First-principles data

When PNF2 (Cmc2_1, orthorhombic) is calculated with r2SCAN+rVV10, the effective mass of holes in the c direction is 1.1 m₀ and the mh* along b is 9.4 m₀.
When TlCaGaO4 (Cmcm) is calculated with r²SCAN, the effective hole mass parallel to a is 1.1 m₀, the effective mass of holes in the c direction is 9.4 m₀ and the mh* along b is 16 m₀.
When Ti4O5 (I4/m, tetragonal) is calculated with r2SCAN+U, the hole eff. mass (ab plane) is 18 m₀ and the effective mass of holes in the c direction is 0.70 m₀.
When K2ClF6 (C2/m, monoclinic) is calculated with r²SCAN, the hole band mass in a direction inclined at 9° to [100] is 15 m₀ and the hole effective mass at 9 degrees from the direction perpendicular to the ab plane is 18 m₀.
When La2O2(CN2) (P6_3/mmc, hexagonal) is calculated with r²SCAN, the hole eff. mass (ab plane) is 23 m₀ and the effective mass of holes in the c direction is 0.81 m₀.
We ran r2SCAN+U+rVV10 on Cs3MnCl5 (I4/mcm, tetragonal) and found that its hole eff. mass (ab plane) is 4.9 m₀ and its effective mass of holes in the c direction is 13 m₀.
When RbAgBrF (P-6m2, hexagonal) is calculated with r2SCAN+rVV10, the hole eff. mass (ab plane) is 3.5 m₀ and the effective mass of holes in the c direction is 0.63 m₀.
We ran r2SCAN+rVV10 on TlN2F (Cm, monoclinic) and found that its effective hole mass parallel to a is 1.4 m₀ and its mh* along b is 1.5 m₀.
When Sr4Hf3SnO12 (P-1, triclinic) is calculated with r²SCAN, the hole effective mass at 18° from [1−10] is 3.4 m₀, the hole effective mass at 17 degrees from the direction perpendicular to the ab plane is 4.0 m₀ and the hole effective mass at 25° from [110] is 5.3 m₀.
We ran r2SCAN+rVV10 on C15H10ClNO4S (P-1, triclinic) and found that its effective mass of holes at 18° to the b-axis is 5.8 m₀ and its hole band mass in a direction inclined at 18° to [100] is 19 m₀.
We ran r²SCAN on HoCdRhO4 (Imma, orthorhombic) and found that its effective mass of holes in the c direction is 1.2 m₀, its mh* along b is 1.8 m₀ and its effective hole mass parallel to a is 2.2 m₀.
We ran r²SCAN on AcBeBrF4 (C2/m, monoclinic) and found that its effective mass of holes in the c direction is 0.46 m₀.
We ran r2SCAN+rVV10 on C2H16B9N (P2_1, monoclinic) and found that its mh* (12° from a*) is 3.1 m₀, its mh* along b is 5.0 m₀ and its hole effective mass at 12° from the c axis is 7.7 m₀.
We ran r2SCAN+rVV10 on Sc(NH3)(NH2)F2 (P2_1/c, monoclinic) and found that its mh* (7° from a*) is 3.5 m₀, its mh* along b is 13 m₀ and its hole effective mass at 7° from the c axis is 42 m₀.
When Ca3Cu2O5 (Immm) is calculated with r²SCAN, the mh* along b is 0.40 m₀, the effective mass of holes in the c direction is 3.5 m₀ and the effective hole mass parallel to a is 40 m₀.
When PuSI (Pmmn, orthorhombic) is calculated with r2SCAN+rVV10, the effective hole mass parallel to a is 0.44 m₀, the mh* along b is 0.57 m₀ and the effective mass of holes in the c direction is 2.9 m₀.
When TlCaO2Cl (P2_1/m, monoclinic) is calculated with r²SCAN, the mh* along b is 2.7 m₀, the effective mass of holes in the c direction is 3.7 m₀ and the effective hole mass mh along the reciprocal axis a* is 30 m₀.
We ran r²SCAN on AgNb3O8 (Cm) and found that its mh* along b is 3.4 m₀ and its effective mass of holes in the c direction is 5.1 m₀.
We ran r²SCAN on Sr3ScRhO6 (R-3c, rhombohedral) and found that its hole eff. mass (ab plane) is 5.1 m₀ and its effective mass of holes in the c direction is 1.4 m₀.
When GdBiTe3 (R3m) is calculated with r2SCAN+rVV10, the hole eff. mass (ab plane) is 0.67 m₀ and the effective mass of holes in the c direction is 0.61 m₀.
When rhombohedral CsGeBr3 (R3m) is calculated with r2SCAN+rVV10, the hole eff. mass (ab plane) is 0.15 m₀ and the effective mass of holes in the c direction is 0.13 m₀.
We ran r2SCAN+rVV10 on C6H6ClN5 (P2_1, monoclinic) and found that its hole effective mass at 9° from [10−1] is 20 m₀ and its mh* along b is 21 m₀.
We ran r2SCAN+rVV10 on TaOAt2 (C2/m, monoclinic) and found that its mh* along b is 0.25 m₀, its hole effective mass at 7 degrees from the direction perpendicular to the ab plane is 0.55 m₀ and its hole band mass in a direction inclined at 7° to [100] is 5.5 m₀.
When Li3VO4·6H2O (R3, rhombohedral) is calculated with r²SCAN, the hole eff. mass (ab plane) is 29 m₀ and the effective mass of holes in the c direction is 28 m₀.
We ran r2SCAN+rVV10 on K2PbCl4F2 (C2/m) and found that its mh* along b is 0.67 m₀, its hole effective mass at 4° from the c axis is 2.7 m₀ and its mh* (4° from a*) is 17 m₀.
We ran r2SCAN+rVV10 on Rb8As2Se (Immm, orthorhombic) and found that its effective hole mass parallel to a is 2.1 m₀, its mh* along b is 2.3 m₀ and its effective mass of holes in the c direction is 3.9 m₀.
When MgSb2Se4 (C2/m, monoclinic) is calculated with r2SCAN+rVV10, the hole effective mass at 9° from [10−1] is 0.39 m₀, the mh* along b is 0.59 m₀ and the hole effective mass at 29 degrees from the direction perpendicular to the ab plane is 0.93 m₀.
When AgSbH2Cl8 (C2/m, monoclinic) is calculated with r2SCAN+rVV10, the effective mass of holes in the c direction is 0.67 m₀ and the mh* along b is 7.1 m₀.
We ran r2SCAN+rVV10 on Na3NpO4(OH)2·6H2O (C2/c, monoclinic) and found that its mh* (13° from a*) is 13 m₀ and its hole effective mass at 13° from the c axis is 40 m₀.
We ran r2SCAN+U on CuFeCrO4 (P4122) and found that its hole eff. mass (ab plane) is 9.7 m₀ and its effective mass of holes in the c direction is 7.2 m₀.
We ran r2SCAN+rVV10 on Cs4HCl2F (P2/m, monoclinic) and found that its mh* along b is 5.7 m₀, its hole effective mass at 17° from the c axis is 7.8 m₀ and its mh* (17° from a*) is 9.9 m₀.
We ran r²SCAN on Ba2Ta2TeO10 (Pbca, orthorhombic) and found that its effective hole mass parallel to a is 4.7 m₀, its mh* along b is 9.4 m₀ and its effective mass of holes in the c direction is 14 m₀.